DFT results

Sc2InAl (P4/mmm) by MS-B86bl → cell volume V 84.71 Å³, number of atoms in the cell 4
Sn3SiO8 (No. 148) by PBEsol → cell volume V (hexagonal axes) 377.7 Å³, number of formula units Z 3
Co2HfSi (No. 62) by r2SCAN+rVV10 → cell volume V (16 atoms) 209.9 Å³, volume per atom 13.12 Å³
Ca2TiSnO6 (No. 160) by PBE → unit cell volume (hexagonal axes, Z = 3) 382.4 Å³, volume per atom 12.75 Å³
PaN2 (No. 225) by r2SCAN+rVV10 → volume of the conventional unit cell 158.4 Å³, number of atoms in the cell 12
NaZnBO3 (No. 15) by r2SCAN → volume of the unit cell (Z = 4) 240.8 Å³
LiTl2RuCl6 (No. 164) by r2SCAN+rVV10 → conventional cell volume (Z = 1) 237.6 Å³
OsIr3 (No. 65) by LDA → unit cell volume 110.3 Å³, number of formula units Z 2